Computed values

With PET-OMAD-S (machine-learned potential), we obtain for a (100)-oriented BaZnBiSb surface [I4/mmm, tetragonal] (11.3 Å film) a γ_surf of 0.54 J m-2.